Task: estimate the r²SCAN result for NiMnSe$_{2}$ (No. 164) (at 600 K).
Answer: κ$_{L}$ along a in a single 100 nm grain 1.6 W/m-K, lattice thermal conductivity along the b axis within a single 100 nm grain 1.6 W/m-K and intragranular κ$_{lat}$ along the c axis (grain size 100 nm) 1.7 W/m-K

Task: estimate the r²SCAN result for Ag2ZnF8 (P21/c) (at 300 K).
Answer: κ$_{L}$ along a in a single 100 nm grain 1.9 W/m-K, lattice thermal conductivity along the b axis within a single 100 nm grain 0.86 W/m-K and intragranular κ$_{lat}$ along the c axis (grain size 100 nm) 1.5 W/m-K

Task: estimate the r²SCAN result for YGeF7 (P21) (at 300 K).
Answer: κ$_{L}$ along a in a single 100 nm grain 1.4 W/m-K, lattice thermal conductivity along the b axis within a single 100 nm grain 2.0 W/m-K and intragranular κ$_{lat}$ along the c axis (grain size 100 nm) 1.2 W/m-K

Q: What does r²SCAN+U give for Ga2VO4 (Imma) (at 600 K)?
A: The κ$_{L}$ along a in a single 100 nm grain is 6.1 W/m-K, the lattice thermal conductivity along the b axis within a single 100 nm grain is 6.9 W/m-K and the intragranular κ$_{lat}$ along the c axis (grain size 100 nm) is 6.9 W/m-K.

Q: What does r²SCAN give for CaLa2PtO6 (P21/c) (at 300 K)?
A: The κ$_{L}$ along a in a single 100 nm grain is 2.5 W/m-K, the lattice thermal conductivity along the b axis within a single 100 nm grain is 2.3 W/m-K and the intragranular κ$_{lat}$ along the c axis (grain size 100 nm) is 2.4 W/m-K.

Task: estimate the r²SCAN result for Na$_{4}$NpO$_{5}$ (No. 87) (at 300 K).
Answer: κ$_{L}$ along a in a single 100 nm grain 2.9 W/m-K, lattice thermal conductivity along the b axis within a single 100 nm grain 2.9 W/m-K and intragranular κ$_{lat}$ along the c axis (grain size 100 nm) 5.2 W/m-K

Q: What does r²SCAN give for GdPS (No. 62) (at 300 K)?
A: The κ$_{L}$ along a in a single 100 nm grain is 4.6 W/m-K, the lattice thermal conductivity along the b axis within a single 100 nm grain is 6.0 W/m-K and the intragranular κ$_{lat}$ along the c axis (grain size 100 nm) is 1.9 W/m-K.

Q: What does r²SCAN+U give for Sr$_{5}$Mn$_{5}$O$_{13}$ (No. 83) (at 300 K)?
A: The κ$_{L}$ along a in a single 100 nm grain is 2.6 W/m-K, the lattice thermal conductivity along the b axis within a single 100 nm grain is 2.6 W/m-K and the intragranular κ$_{lat}$ along the c axis (grain size 100 nm) is 4.1 W/m-K.